Formula, Symmetry, Theory, Result
ST12 C, -, non-SCC DFTB (tight binding), cell volume (12 atoms) 68.70 Å³
LuRu2P2, No. 139, r2SCAN, cell volume (Z = 2) 151.5 Å³
Pb3Se2S, No. 164, r2SCAN+rVV10, cell volume (Z = 1) 168.0 Å³
NaHf2PS2, P-3m1, r2SCAN, cell volume 114.0 Å³; number of formula units Z 1; volume per atom 19.00 Å³
wurtzite AlAs, No. 186, rSCAN, cell volume 91.58 Å³; number of formula units Z 2; volume per atom 22.90 Å³
MoAs, No. 187, vdW-DF-cx, cell volume 32.53 Å³; number of atoms in the cell 2; volume per atom 16.26 Å³
TiTaHfRu3, No. 156, PET-MAD-S 1.6 (machine-learned potential), cell volume (Z = 1) 95.16 Å³
Co3S4, Fd-3m, vdW-DF2, cell volume 922.3 Å³; number of atoms in the cell 56
BaIr2Ge2, No. 139, r2SCAN, cell volume (Z = 2) 213.5 Å³
TaNb3Ru5Co, No. 8, PET-OMat-S (machine-learned potential), cell volume 307.0 Å³; number of formula units Z 2
Ba2CaO3, No. 164, HSE06, cell volume (6 atoms) 111.4 Å³
W2S3Te, No. 44, PBE+D3(BJ), cell volume 461.8 Å³; number of formula units Z 4; volume per atom 19.24 Å³
La5Ag4Cd, P4/mmm, PBEsol, cell volume (Z = 1) 268.6 Å³; volume per atom 26.86 Å³
Al4V2O11, No. 155, r2SCAN+D4, "cell volume (hexagonal axes, 51 atoms) 546.2 Å³"
CoNiZn2, P4/mmm, HSE06, cell volume (4 atoms) 49.92 Å³
TaW2, No. 164, PET-OMat-S (machine-learned potential), cell volume (3 atoms) 50.24 Å³
MgSc4AgZn2, No. 166, MACE-MPA-0 (machine-learned potential), "cell volume (hexagonal axes, 24 atoms) 483.9 Å³"
NbV2Ru3, No. 123, r2SCAN, cell volume 85.32 Å³; number of atoms in the cell 6
Hf4Pt3Co, No. 6, rMS-RPBEl, cell volume (8 atoms) 141.8 Å³
Bi2CdS4, No. 122, PET-OMat-S (machine-learned potential), cell volume (Z = 4) 757.4 Å³
Si7Ge9, No. 156, PBEsol, cell volume 342.9 Å³; number of formula units Z 1
Fe2Zr3Si4, No. 12, PBEsol, cell volume 271.3 Å³; number of formula units Z 2
ordered Cd0.5Hg0.5S, No. 156, LAK, cell volume 108.6 Å³; number of atoms in the cell 4
Ag2TlAlS4, No. 82, MACE-MPA-0+D3(BJ) (machine-learned potential), cell volume (16 atoms) 366.8 Å³; volume per atom 22.93 Å³